DFT results

Mg$_2$AlTaO$_6$ in R3, rhombohedral by DFT-r2SCAN → total magnetic moment 0.00 μB/formula unit